Simulation summary

Within r2SCAN+rVV10, C16H10AgClN4O6 (P-1) is found to have an elastic stiffness constant C11 of 25.9 GPa, an elastic stiffness constant C12 of 19.3 GPa, an elastic stiffness constant C13 of 19.7 GPa, an elastic stiffness constant C22 of 26.4 GPa, an elastic stiffness constant C23 of 20.0 GPa and an elastic stiffness constant C33 of 49.1 GPa.
Within DFT (r2SCAN), AgCu3Cr8Se16 (R3m) is found to have an elastic stiffness constant C11 of 114 GPa, an elastic stiffness constant C12 of 60.8 GPa, an elastic stiffness constant C13 of 58.9 GPa, an elastic stiffness constant C33 of 116 GPa, an elastic stiffness constant C44 of 25.3 GPa and an elastic stiffness constant C14 of -1.7 GPa.
KAlMo2O8 (potassium aluminum molybdate) (P-3m1) was studied in DFT (r2SCAN), where its elastic stiffness constant C11 equals 139 GPa, its elastic stiffness constant C12 equals 58.4 GPa, its elastic stiffness constant C13 equals 13.9 GPa, its elastic stiffness constant C33 equals 40.2 GPa, its elastic stiffness constant C44 equals 24.2 GPa and its elastic stiffness constant C14 equals 0.8 GPa.
BaLaF5 (P4/mmm) was studied in DFT (r2SCAN), where its elastic stiffness constant C11 equals 164 GPa, its elastic stiffness constant C12 equals 44.1 GPa, its elastic stiffness constant C13 equals 65.4 GPa, its elastic stiffness constant C33 equals 98.3 GPa, its elastic stiffness constant C44 equals 48.6 GPa and its elastic stiffness constant C66 equals 27.1 GPa.
PrPtAl (Pnma) was studied in DFT (r2SCAN), where its elastic stiffness constant C11 equals 152 GPa, its elastic stiffness constant C12 equals 77.2 GPa, its elastic stiffness constant C13 equals 91.4 GPa, its elastic stiffness constant C22 equals 140 GPa, its elastic stiffness constant C23 equals 100 GPa and its elastic stiffness constant C33 equals 124 GPa.
Within DFT (r2SCAN), Y2Fe2CP2 (C2/m) is found to have an elastic stiffness constant C11 of 218 GPa, an elastic stiffness constant C12 of 48.3 GPa, an elastic stiffness constant C13 of 20.2 GPa, an elastic stiffness constant C22 of 258 GPa, an elastic stiffness constant C23 of 83.4 GPa and an elastic stiffness constant C33 of 168 GPa.
Ca3Mn2Ir2O12 (P1) was studied in r2SCAN+U, where its elastic stiffness constant C44 equals 92.3 GPa, its elastic stiffness constant C55 equals 79.4 GPa, its elastic stiffness constant C66 equals 75.2 GPa, its elastic stiffness constant C14 equals -2.0 GPa, its elastic stiffness constant C15 equals -4.5 GPa and its elastic stiffness constant C16 equals 14.3 GPa.
CsLuP2O7 (P21/c) was studied in DFT (r2SCAN), where its elastic stiffness constant C11 equals 65.6 GPa, its elastic stiffness constant C12 equals 29.6 GPa, its elastic stiffness constant C13 equals 24.9 GPa, its elastic stiffness constant C22 equals 83.1 GPa, its elastic stiffness constant C23 equals 21.5 GPa and its elastic stiffness constant C33 equals 113 GPa.
Ca3PtGa3Sn2 (P-62m) was studied in DFT (r2SCAN), where its elastic stiffness constant C11 equals 95.5 GPa, its elastic stiffness constant C12 equals 39.0 GPa, its elastic stiffness constant C13 equals 39.3 GPa, its elastic stiffness constant C33 equals 119 GPa and its elastic stiffness constant C44 equals 53.0 GPa.
Ni2MnSnO6 (R3) was studied in r2SCAN+U, where its elastic stiffness constant C11 equals 346 GPa, its elastic stiffness constant C12 equals 148 GPa, its elastic stiffness constant C13 equals 143 GPa, its elastic stiffness constant C33 equals 306 GPa, its elastic stiffness constant C44 equals 115 GPa and its elastic stiffness constant C14 equals -5.1 GPa.
La3Sc4Ga4 (Immm) was studied in DFT (r2SCAN), where its elastic stiffness constant C44 equals 14.1 GPa, its elastic stiffness constant C55 equals 37.4 GPa and its elastic stiffness constant C66 equals 49.6 GPa.
NbNiRuPt (Pmmm) was studied in DFT (r2SCAN), where its elastic stiffness constant C44 equals 177 GPa, its elastic stiffness constant C55 equals 162 GPa and its elastic stiffness constant C66 equals 165 GPa.
Within DFT (r2SCAN), Ni5As (C2/m) is found to have an elastic stiffness constant C44 of 90.0 GPa, an elastic stiffness constant C55 of 50.4 GPa, an elastic stiffness constant C66 of 87.8 GPa, an elastic stiffness constant C15 of 30.1 GPa, an elastic stiffness constant C25 of 13.5 GPa and an elastic stiffness constant C35 of -29.1 GPa.
La4NbN5 (I4) was studied in DFT (r2SCAN), where its elastic stiffness constant C11 equals 239 GPa, its elastic stiffness constant C12 equals 85.4 GPa, its elastic stiffness constant C13 equals 73.4 GPa, its elastic stiffness constant C33 equals 169 GPa, its elastic stiffness constant C44 equals 62.5 GPa and its elastic stiffness constant C66 equals 86.4 GPa.
YCuOTe (P4/nmm) was studied in DFT (r2SCAN), where its elastic stiffness constant C11 equals 170 GPa, its elastic stiffness constant C12 equals 44.4 GPa, its elastic stiffness constant C13 equals 52.5 GPa, its elastic stiffness constant C33 equals 109 GPa, its elastic stiffness constant C44 equals 17.5 GPa and its elastic stiffness constant C66 equals 40.4 GPa.
Within DFT (r2SCAN), NbVInC (P-3m1) is found to have an elastic stiffness constant C11 of 289 GPa, an elastic stiffness constant C12 of 74.4 GPa, an elastic stiffness constant C13 of 105 GPa, an elastic stiffness constant C33 of 266 GPa, an elastic stiffness constant C44 of 107 GPa and an elastic stiffness constant C14 of -7.0 GPa.